Simulation summary

formula	space group	theory	result
MoPd14Cu	P4/mmm	r2SCAN	ΔE_hull 17 meV per atom; E_coh per atom 4.23 eV/atom; density of states at the Fermi level 0.96 per eV per atom; bare Sommerfeld coefficient 36.2 mJ/(mol K²); volumetric mass density 11.63 g/cm³
Mn5Pd4Pt	Pmmm	r2SCAN	ΔE_hull 0.0 meV per atom; E_coh per atom 4.41 eV/atom; density of states at the Fermi level 0.11 per eV per atom; bare Sommerfeld coefficient 2.5 mJ/(mol K²); volumetric mass density 10.12 g/cm³; energy of formation including the spin-orbit interaction -0.585 eV/atom
DyNiZn	P-62m	r2SCAN	ΔE_hull 1 meV per atom; density of states at the Fermi level 0.70 per eV per atom; bare Sommerfeld coefficient 4.98 mJ/(mol K²); volumetric mass density 9.14 g/cm³
IrPdRh	P-3m1	r2SCAN	ΔE_hull 29 meV per atom; E_coh per atom 5.54 eV/atom; density of states at the Fermi level 1.34 per eV per atom; bare Sommerfeld coefficient 9.51 mJ/(mol K²); volumetric mass density 15.59 g/cm³; energy of formation including the spin-orbit interaction 0.009 eV/atom
Ga2RhSn	Cmcm	r2SCAN	ΔE_hull 103 meV per atom; E_coh per atom 3.93 eV/atom; density of states at the Fermi level 0.29 per eV per atom; bare Sommerfeld coefficient 2.72 mJ/(mol K²); volumetric mass density 8.54 g/cm³; energy of formation including the spin-orbit interaction -0.327 eV/atom
LaOSe2Te	P4/nmm	r2SCAN	ΔE_hull 0.0 meV per atom; E_coh per atom 4.55 eV/atom; density of states at the Fermi level 0.14 per eV per atom; bare Sommerfeld coefficient 1.70 mJ/(mol K²); volumetric mass density 6.10 g/cm³; energy of formation including the spin-orbit interaction -1.725 eV/atom
Au4La2MgZn3	P-4m2	r2SCAN	ΔE_hull 39 meV per atom; E_coh per atom 3.39 eV/atom; density of states at the Fermi level 0.65 per eV per atom; bare Sommerfeld coefficient 15.3 mJ/(mol K²); volumetric mass density 10.06 g/cm³; energy of formation including the spin-orbit interaction -0.644 eV/atom
HfZrNiCu	Amm2	r2SCAN	ΔE_hull 45 meV per atom; E_coh per atom 5.44 eV/atom; density of states at the Fermi level 0.73 per eV per atom; bare Sommerfeld coefficient 6.92 mJ/(mol K²); volumetric mass density 9.72 g/cm³; energy of formation including the spin-orbit interaction -0.291 eV/atom